First-principles data

Formula & Space group & Case & Method & Remark & Result \\
\hline
PtS & P42/m & interstitial Pt & r2SCAN with HSE06 band edges & further charges may be stable & unpaired electron count at charge +2 0.00; unpaired electron count at charge +1 1; unpaired electron count at charge 0 0.00 \\
TiCoIrPt & Pmmm & - & r2SCAN & - & compression modulus 242 GPa \\
LiMn3S4F2 & P-3m1 & Cl substituting for S (3-fold site), 1 in 12 & HSE06 & - & N(E) within ~0.4 eV of E$_{F}$ 0.200 states/eV per atom; spin polarization near the Fermi level 100 %; M$_{tot}$ per cell 37 μ_B; largest single-site spin moment (m$_{max}$) 4.314 μ_B \\
C$_{8}$H$_{12}$ClNO$_{6}$ & P$\bar{1}$ & - & r2SCAN+rVV10 & - & formation energy -0.30 eV per atom \\
YTaO$_{4}$ & P2$_{1}$/c & holes & HSE06 + SOC & - & maximum PF/τ at 300 K 9.0 ×10¹⁰ W/(m K² s); maximum PF/τ at 600 K 21 ×10¹⁰ W/(m K² s); maximum PF/τ at 900 K 31 ×10¹⁰ W/(m K² s) \\
Hf$_{4}$C$_{3}$ & R$\bar{3}$m & - & PBEsol & - & N(E) within ~0.2 eV of E$_{F}$ 0.348 states/eV per atom; Voigt–Reuss–Hill shear modulus 111.0 GPa; polycrystalline Young's modulus (Hill) 277.5 GPa; single-crystal elastic constant C11 418.8 GPa; single-crystal elastic constant C12 89.18 GPa; single-crystal elastic constant C13 76.47 GPa \\
Sc$_{5}$TiN$_{6}$ & C2/m & - & r2SCAN & - & colour parameter L* 57; CIELAB red-green coordinate a* -9; CIELAB b* (+ yellow, − blue) -6; C* value in CIELAB color space 11 \\
Ba$_{2}$ZnZrS$_{5}$ & Cmc2$_{1}$ & CB electrons & r2SCAN + SOC & - & Seebeck coefficient at 600 K and a carrier concentration of 1e+18 cm⁻³ -582 μV K⁻¹; Seebeck coefficient at 600 K and a carrier concentration of 1e+19 cm⁻³ -384 μV K⁻¹; Seebeck coefficient at 600 K and a carrier concentration of 1e+20 cm⁻³ -190 μV K⁻¹; Seebeck coefficient at 600 K and a carrier concentration of 1e+21 cm⁻³ -40 μV K⁻¹ \\
In_Si at the Ti$_{5}$Si$_{3}$(0001)/Si(111) interface & - & at a coverage of 1.95 × 10¹⁴ atoms cm⁻² & r2SCAN & another sort of site lies lower; the contact is strongly strained; an idealized interface; this method failed its lab check & energy on the substitutional site in the interior of Si relative to the main interface site 1.58 eV; substitutional dopant energy in the sixth silicon atomic layer from the interface, referenced to the primary interface site 1.50 eV; energy change on moving the impurity from the main interface site to a substitutional site in the third atomic layer of Si 1.03 eV; dopant energy on the Si lattice site in the second Si atomic layer from the interface, relative to the primary interface site 0.00 eV; site energy w.r.t. the main interface site (substitutional, 1st Si atomic layer) 0.44 eV; energy difference ΔE (Si site in the bulk-like region of Ti$_{5}$Si$_{3}$ minus main interfacial site) 1.84 eV \\
YSc$_{3}$C$_{3}$ & R3c & - & r2SCAN & - & formation energy -0.55 eV per atom \\
Pb$_{3}$SI$_{3}$Br & P2$_{1}$/m & - & r2SCAN+rVV10 & - & energy above the hull (EAH) 0.0 meV/atom; crystal binding energy relative to isolated atoms 3.06 eV per atom; ρ 6.64 g cm⁻³; ΔH$_{f}$ (incl. SOC) -0.691 eV per atom \\
AgGaSiS$_{4}$ & I$\bar{4}$ & gallium on the silver site (Ga$_{\mathrm{Ag}}$) & HSE06 & - & transition level ε(+2/+1) measured from the VBM 1.62 eV; transition level ε(+2/+1) measured down from the CBM 1.93 eV; transition level ε(+1/0) measured from the VBM 1.72 eV; transition level ε(+1/0) measured down from the CBM 1.83 eV; transition level ε(0/-2) measured from the VBM 3.19 eV; transition level ε(0/-2) measured down from the CBM 0.37 eV \\
portlandite (Ca(OH)$_{2}$) & - & - & r2SCAN+rVV10 & - & density of states effective mass for electrons 0.50 m_0; N$_{C}$ (300 K) 8.7e+18 cm⁻³; energy difference between the first and second conduction bands 3.16 eV; hole mass 2.0 m_0; m$_{dh}$* 4.7 m_0; hole effective density of states (Nv) at 300 K 2.6e+20 cm⁻³ \\
SrMnS$_{2}$ & Cmcm & - & r2SCAN shifted to the HSE06 gap & - & refractive index n$_{a}$ at 589 nm 2.40; refractive index n$_{b}$ at 589 nm 2.41; refractive index for 589 nm light polarised parallel to the c-axis 2.34 \\
C14H12CdN8S2 & P-1 & - & r2SCAN+rVV10 & - & energy per unit area required to peel a layer from the bulk 13.4 meV/Å²; exfoliation energy E$_{exf}$ 22 meV/atom; monolayer ionization potential 5.92 eV; monolayer EA 3.82 eV; vertical distance between the top and bottom atoms of a layer 7.04 Å \\
SrPd$_{5}$Te$_{2}$ & Immm & - & r2SCAN & - & worst-axis resistivity scaling figure of merit ρ$_{0}$ × λ 25.2 ×10⁻¹⁶ Ω m² \\